{"compound": "Ni2NbIn", "space_group": "Fm-3m", "method": "r²SCAN", "ΔE_f [eV atom⁻¹]": -0.20}
{"compound": "Y2CuO2", "space_group": "I4/mmm", "system": "on the lattice of Y2AuO2", "method": "MACE-MPA-0 (machine-learned potential)", "lowest Γ-point phonon frequency excluding acoustic modes (imaginary reported as negative) [1/cm]": 43.89}
{"compound": "C2H10CdCl4N2", "space_group": "P21/c", "method": "r2SCAN+rVV10", "number of electrons in occupied 2p states per C atom": 2.9, "DOS-weighted average of E − E_VBM over occupied C 2p states [eV]": -5.27, "number of electrons in occupied 3p states per Cl atom": 5.7, "DOS-weighted average of E − E_VBM over occupied Cl 3p states [eV]": -1.23}
{"compound": "KBi", "space_group": "P21/c", "method": "r2SCAN+rVV10", "mean Bader atomic volume of potassium [Å^3]": 24.4, "mean Bader atomic volume of bismuth [Å^3]": 54.5}
{"compound": "NbSi2O6", "space_group": "P-31m", "method": "MACE-MPA-0 (machine-learned potential)", "ΔE_f [eV atom⁻¹]": -2.68}
{"compound": "BaHfN2", "space_group": "P4/nmm", "method": "GGA-PBEsol", "density [g/cm3]": 8.15}
{"compound": "Ca2Pt3AuGa4", "space_group": "P-4m2", "method": "r²SCAN", "unscreened plasma energy of the conduction electrons [eV]": 4.98, "lowest bare plasma energy over all polarisations [eV]": 3.77, "lowest bulk plasmon energy [eV]": 12.23, "plasmonic quality factor −ε_1/ε_2 at 633 nm": 1.1, "absorptance averaged over the solar spectrum in the opaque limit [%]": 29, "T_vis of a 10 nm film [%]": 36}
{"compound": "tetragonal CuInSe2 (103)/tetragonal AgInS2 (103) interface, fit 3", "method": "r2SCAN+rVV10", "reversible work per unit area to separate the interface into two free surfaces [J/m^2]": 1.52, "minimum distance across the interface [angstrom]": 2.28, "interface dipole energy [eV]": -0.63}
{"compound": "ullmannite-type IrSbSe", "space_group": "P213", "system": "holes", "method": "r2SCAN+SOC", "absolute Seebeck coefficient S(T = 300 K) at doping level N = 1e+18 cm⁻³ [uV/K]": 548, "absolute Seebeck coefficient S(T = 300 K) at doping level N = 1e+19 cm⁻³ [uV/K]": 351, "absolute Seebeck coefficient S(T = 300 K) at doping level N = 1e+20 cm⁻³ [uV/K]": 169, "absolute Seebeck coefficient S(T = 300 K) at doping level N = 1e+21 cm⁻³ [uV/K]": 57}
{"compound": "SrBi4Si3O13", "space_group": "P63", "method": "r²SCAN", "mean Bader charge on strontium atoms [e]": 1.66, "mean Bader charge on bismuth atoms [e]": 2.03, "mean Bader charge on silicon atoms [e]": 3.30, "mean Bader charge on oxygen atoms [e]": -1.51}
{"compound": "Ag2InSn2", "space_group": "P-1", "method": "r²SCAN", "DOS at E_F with SOC [per eV per atom]": 0.30}
{"compound": "CrWMoO6", "space_group": "P-31c", "method": "r2SCAN+U", "elastic shear modulus [GPa]": 101, "Young modulus [GPa]": 258, "Poisson ratio (ν)": 0.28, "density [g/cm3]": 7.11, "bulk modulus [GPa]": 191, "universal anisotropy factor A_U": 0.53}
{"compound": "Ca5Zn2Sn", "space_group": "I4/mcm", "method": "r²SCAN", "mean Bader charge on calcium atoms [e]": 1.28, "mean Bader charge on zinc atoms [e]": -1.77, "mean Bader charge on tin atoms [e]": -2.85}
{"compound": "Ag3Bi3InS8", "space_group": "R-3m", "method": "r²SCAN", "shortest In–S bond length [angstrom]": 2.65, "shortest Ag–S bond length [angstrom]": 2.73, "shortest Bi–S bond length [angstrom]": 2.81}
{"compound": "Sn5Ge2Pb3", "space_group": "R3m", "method": "GGA-PBEsol", "ΔE_f [eV atom⁻¹]": 0.19}
{"compound": "CuSeO4", "space_group": "P21/m", "system": "at 600 K", "method": "r²SCAN", "frequency ω at which the normalized cumulative κ_L of 100 nm grains reaches 50% [1/cm]": 71, "frequency ω at which the normalized cumulative κ_L of 100 nm grains reaches 90% [1/cm]": 289}